formula; space group; method; p-type doping limit above the G0W0 VBM [eV]; n-type dopability limit E_C − E_F (E_C from one-shot GW) [eV]
rhombohedral BaTiO3; -; r2SCAN for the defects, against the other code's G0W0 band edges; 1.14; -0.38
Zn2BeO3; Imm2, #44; r2SCAN for the defects, against the other code's G0W0 band edges; 0.89; -0.67